DFT results

Compound & Symmetry & System & Functional & Remark & Result \\
\hline
monoclinic ordered Ge₀.₈Si₀.₂C & No. 8 & uniaxial [010] strain of +1.5% & GFN1-xTB (tight binding) & - & atomic volume 13 Å³/atom \\
hexagonal WMo₂Se₂S₄ & No. 187 & - & r²SCAN+rVV10 & - & atomic volume 19 Å³/atom \\
tetragonal Fe₈NiPt₇ & No. 123 & - & DFT-r2SCAN & - & formation enthalpy -0.3 eV atom⁻¹ \\
tetragonal RaLaNiRuO₆ & No. 82 & - & r²SCAN+U & - & atomic volume 13 Å³/atom \\
CaMg4Si2 & P42/mnm & - & DFT-r2SCAN & - & ε2^inter(0.5 eV) 38; ε2^inter(0.75 eV) 24; ε2^inter(1 eV) 17; ε2^inter(1.25 eV) 20; ε2^inter(1.5 eV) 20; ε2^inter(2 eV) 29 \\
orthorhombic La₃Pd₅Si & No. 74 & - & DFT-r2SCAN & - & ε2^inter(0.5 eV) 61; ε2^inter(0.75 eV) 48; ε2^inter(1 eV) 34; ε2^inter(1.25 eV) 26; ε2^inter(1.5 eV) 21; ε2^inter(2 eV) 18 \\
Cu (111) on an YTaO₄ (010) substrate & - & - & r²SCAN+rVV10 & - & minimum distance across the interface d_min 2.12 Å; interface dipole potential step ΔV 0.93 eV \\
Os/GaSb (001) contact & - & - & r²SCAN with HSE06 band edges & this method failed a lab check: a barrier's change between two contacts on one III–V crystal; this method failed a lab check: a barrier's change between two nitrides or other such compounds on Si or Ge & electron barrier height 0.34 eV; hole barrier height 0.20 eV \\
monoclinic Lu₆Ge₄O₁₇ & No. 13 & lutetium interstitial, growth conditions giving the lowest defect formation energy & r²SCAN with HSE06 band edges & further charges may be stable & charge-state +3 formation energy (EF at the VB maximum) -5.25 eV; charge-state +2 formation energy (EF at the VB maximum) -0.87 eV; charge-state +1 formation energy (EF at the VB maximum) 1.93 eV \\
Mg3CdO4 & Cmmm & at 5 GPa & BEEF-vdW & - & atomic volume 10 Å³/atom \\
monoclinic Sr₂ZnUO₆ & No. 14 & - & r²SCAN + SOC & - & valence-band spin splitting Δv 0.00 meV; α (VB spin splitting) 0.00 eV Å; conduction band spin-splitting energy 0.00 meV; spin-splitting parameter α of the conduction band 0.00 eV Å \\
single-layer WSSe (Se side down) contacted by Mo (100) & - & - & r²SCAN+rVV10 & - & rigid work of separation 1.521 J/m²; interfacial spacing 2.425 Å; contact work function 3.912 eV; change in E_vac after adding the 2D layer 0.840 eV \\